crystal; symmetry; system; functional; remark; result
Co₃Ni₂Pd₂Cu₅; P4/nmm, no. 129; -; DFT-r2SCAN; -; "ρ 9.73 g/cm^3; energy of cohesion 4.30 eV atom⁻¹; electronic density of states at the Fermi level N(EF) 0.537 per eV per atom"
Ta₂CSe₂; R3̄m, no. 166; -; r2SCAN+rVV10; -; "electron occupation of the 5d subshell per tantalum atom 3.8; electron occupation of the 2p subshell per carbon atom 3.4; occupied C 2p band centre relative to EF -5.08 eV; electron occupation of the 4p subshell per selenium atom 4.3; occupied Se 4p band centre relative to EF -3.53 eV"
Nb3C2; Fddd; -; DFT-r2SCAN; -; "optical dielectric constant (real part, 633 nm) 5.3; imaginary part of the dielectric function at 633 nm 23"
a-In₁₇.₄Ge₈.₃Sn₇.₂Zn₄.₉O₆₂.₁; -; -; r2SCAN+rVV10; "a learned potential made the glass; this method failed its lab check; its conductivities tend to be low"; "kAF (T = 100 K) 0.429 W/m·K; kAF (T = 150 K) 0.561 W/m·K; kAF (T = 200 K) 0.651 W/m·K; kAF (T = 250 K) 0.713 W/m·K; kAF (T = 400 K) 0.810 W/m·K; kAF (T = 500 K) 0.839 W/m·K"
Y6CN2; C2/m; (10-1) surface; DFT-r2SCAN; -; surface energy γ 1.01 J m-2
beta-BaHf(PO₄)₂; -; -; DFT-r2SCAN; -; "electron occupation of the 5p subshell per barium atom 6.0; normalized first moment of the occupied Ba 5p projected density of states about the VBM -10.28 eV; electron occupation of the 5d subshell per hafnium atom 1.7; normalized first moment of the occupied Hf 5d projected density of states about the VBM -4.30 eV; electron occupation of the 3p subshell per phosphorus atom 1.0; normalized first moment of the occupied P 3p projected density of states about the VBM -4.89 eV"
TiV₂Ru; F4̄3m, no. 216; at 3 GPa; DFT-PBEsol; -; minimum optical phonon frequency ω_min at the Γ point (imaginary modes negative) 227.4 cm⁻¹
YHg₈Cd₇O₁₆; C2/m, no. 12; (130) face; DFT-r2SCAN; -; surface energy γ 0.50 J m-2
β-silver vanadium trioxide; Cm, no. 8; O vacancy, Wyckoff site 2a, x = 0.43, y = 0, z = 0.85; r2SCAN with HSE06 band edges; -; "ZPL position for hole capture by a center of charge +1 1.45 eV; relaxation energy for hole capture in charge state +1 0.46 eV; mean energy of the phonons coupled to hole capture by a centre of charge +1 84 meV; lower bound on the Huang–Rhys factor S for hole capture in charge state +1 5.4; classical hole capture barrier (q = +1) 0.55 eV; PL peak position for radiative hole capture by the +1 charge state 1.00 eV"
LiAlSi₂O₆; C2/c, no. 15; -; DFT-r2SCAN; -; me* 0.48 m_0
anti-Ruddlesden-Popper Sr4P2O; I4/mmm; electrons; r2SCAN + spin-orbit coupling; -; "(PF/τ)_max (300 K) 2.7 ×10¹⁰ W/(m K² s); (PF/τ)_max (600 K) 7.3 ×10¹⁰ W/(m K² s); (PF/τ)_max (900 K) 13 ×10¹⁰ W/(m K² s)"
In₄Sb₂S₉; P3̄c1, no. 165; -; DFT-r2SCAN; -; computed bandgap energy 1.14 eV